According to hybrid DFT (HSE06), PrSiP<sub>3</sub>(110) (Pna2<sub>1</sub>, orthorhombic) (Pr-terminated, with P, Pr, SiP, SiP<sub>2</sub>, P, Si, 4 P, P and PrP<sub>2</sub> beneath, from the bulk band edges) (remark: 4f levels left out) has a surface ionisation energy of 4.58 eV.
According to hybrid DFT (HSE06), CuGaTeSe(110) (Cc, monoclinic) (Cu-terminated, with Te beneath, from the bulk band edges) has a surface ionisation energy of 5.33 eV.
At the r²SCAN+rVV10 level, AgSn<sub>4</sub>Se<sub>5</sub> (I4/m, tetragonal) shows an optical dielectric constant (real part, 633 nm) of 23 and a dielectric loss factor ε″ at 633 nm wavelength of 36.
According to DFT (r2SCAN), NbNiP<sub>8</sub> (P-31c, trigonal) has a Nb 4d projected DOS at the Fermi level (states/eV per Nb atom) of 0.93, a Ni 3d projected DOS at the Fermi level (states/eV per Ni atom) of 0.17 and a P 3p projected DOS at the Fermi level (states/eV per P atom) of 0.14.
According to DFT (r2SCAN), SbB<sub>3</sub>O<sub>6</sub> (C2, monoclinic) has an rms displacement of B along one axis at 0 K of 5.3 pm, an rms displacement of B along one axis at room temperature of 8.7 pm, an rms displacement of O along one axis at 0 K of 5.9 pm, an rms displacement of O along one axis at room temperature of 10.5 pm, an rms displacement of Sb along one axis at 0 K of 3.6 pm and an rms displacement of Sb along one axis at room temperature of 8.6 pm.
According to r²SCAN+rVV10, cubic GaSb(110) covered by chalcopyrite AgAlTe<sub>2</sub>(110) has an interface separation work (W<sub>sep</sub>) of 1.00 J/m², a shortest interatomic distance across the interface of 2.65 Å and an interface dipole energy of 0.05 eV.
At the r²SCAN+rVV10 with HSE06 band edges level, the 2D heterostructure ZrS<sub>2</sub>/WS<sub>2</sub> (remark: this method failed a lab check: barrier for holes) shows a valence band step from ZrS<sub>2</sub> to WS<sub>2</sub> of 1.15 eV.
At the DFT (r2SCAN) level, SrInGe (C2/m) shows a Ge 4p orbital occupancy per atom of 3.4 and a normalized first moment of the occupied Ge 4p projected density of states about E<sub>F</sub> of -2.60 eV.